Calculated properties

According to HSE06, MnCo2Pt (P4/mmm) has a calculated energy band gap of 0.00 eV. At the r2SCAN+U+rVV10 level, LiIn2VCl5 (Cmc21) shows a net magnetization of 0.33 Bohr magnetons per atom. According to r2SCAN, CoNi5 (C2/m) has an elastic constant C11 of 330 GPa, an elastic constant C12 of 168 GPa, an elastic constant C13 of 160 GPa, an elastic constant C22 of 409 GPa, an elastic constant C23 of 88.6 GPa and an elastic constant C33 of 413 GPa. According to r2SCAN, cubic Laves phase LuAl2 (Fd-3m) (remark: metallic, and in good metals electrons carry most of the heat) has a Wiedemann–Franz electronic thermal conductivity at 300 K of 35 W/mK, a bulk-to-shear modulus ratio of 1.26, a longitudinal sound velocity v_L of 5.32 km s⁻¹, a S-wave velocity V_S of 3.30 km s⁻¹, an average sound velocity of 3.64 km s⁻¹, a Debye temp. of 406 K and a minimum phonon thermal conductivity of 0.93 W/mK. As measured, it has a Debye temperature of 269 K (MgCu2 type, from Bloch-Grüneisen fit to resistivity, Bloch-Grüneisen resistivity fit). According to r2SCAN with HSE06 band edges, a W_Ga center in ZnInGaO4 (R3m) (remark: further charges may be stable) has a number of unpaired spins in charge state +3 of 0.00 and a number of unpaired spins in charge state +2 of 1. According to r2SCAN+rVV10, R-3c InF3(0001) on R-3c IrF3(0001) has a shortest nearest-neighbour distance across the interface of 2.01 Å. At the r2SCAN level, Hf6RuN (P-1) shows a ⟨q_Bader⟩(Hf) of 0.75 e, a ⟨q_Bader⟩(Ru) of -2.50 e and a ⟨q_Bader⟩(N) of -1.98 e. According to r2SCAN, SrAg2Sn2 (I4/mmm) has a ħω_p of 5.43 eV, an rms band velocity at the Fermi level of 9.56 ×10⁵ m/s, a ρλ of 16.1 ×10⁻¹⁶ Ω m², a smallest intraband plasma frequency of 4.88 eV, a largest principal plasma frequency of 6.40 eV and a figure of merit ρλ along the optimal transport axis of 12.2 ×10⁻¹⁶ Ω m². At the HSE06 level, Ca4N2Te (Cmcm) shows a calculated minimum vertical gap between the valence and conduction bands of 1.62 eV, a calculated band-gap energy (incl. SOC) of 1.53 eV and a calculated minimum direct band gap with spin-orbit coupling of 1.60 eV. At the r2SCAN+rVV10 level, Ba2BiSb2 (Immm) shows an absorption cross section per unit volume of a small sphere in water from 400 to 700 nm of 13 μm²/μm³ and an absorption cross section per unit volume of a small sphere in water from 700 to 1350 nm of 4.0 μm²/μm³. At the r2SCAN level, a H_i-Ta_Hf pair in HfO2 (Pca21) (remark: some electrons of Ta_Hf–H_i(-6) may be the host's own; Ta_Hf–H_i(-6) may not be converged; some electrons of Ta_Hf(-5) may be the host's own; Ta_Hf(-5) may not be converged) shows a pairing energy for Ta_Hf^5- + H_i^- -> (Ta_Hf–H_i)^6- (> 0 is attractive) of 0.11 eV. At the PBEsol+DMFT level, V4ZrS10 (P-3m1) (-3% biaxial strain in the (0001) plane) shows a maximum PM-phase persistent d-shell moment of 0.497 μB, a maximum short-time (τ = 0) d-shell moment of 1.847 μB and a ratio of the quasiparticle effective mass to the band mass of 1.459. According to HSE06, Ta3NbVN5 (P3m1) has a calculated energy band gap of 0.00 eV. At the r2SCAN + SOC level, Ba3SnP3 (P21/c) (remark: The undoped crystal's own electrons and holes change the coefficient by 10 μV/K or more up to 10¹⁸ per cm³ at 900 K, and the second set's often at heavier doping and lower temperature too. Those values hang on the gap, and on giving electrons and holes the same relaxation time. r2SCAN usually makes a gap too narrow. HSE06 gives these bands a gap of 1.37 eV) shows an undoped thermopower at 600 K with ∇T along the direction of best electrical conduction of 374 uV/K, an undoped thermopower at 900 K with ∇T along the direction of best electrical conduction of 310 uV/K, an intrinsic thermopower along the second most conductive direction at 600 K of 416 uV/K, an intrinsic thermopower along the second most conductive direction at 900 K of 320 uV/K, an undoped Seebeck coefficient along the third-best conducting direction at 600 K of -355 uV/K and an undoped Seebeck coefficient along the third-best conducting direction at 900 K of -315 uV/K. According to r2SCAN+rVV10, Nb2SiS10 (P21212) has a bulk modulus of 17 GPa. At the r2SCAN with HSE06 band edges level, Ga on Zn's site in stannite CuZn2GaSe4 (I-42m) shows a transition level ε(+/0) measured from the VBM of 1.78 eV and a donor ionization energy (+/0) of 0.02 eV.